{"compound": "FePd", "space_group": "P-3m1", "method": "r2SCAN", "total spin moment [μB per formula unit]": 3.4}
{"compound": "InGa3N4", "space_group": "Pmn21", "method": "HSE06", "total magnetic moment [μB per formula unit]": 0.00}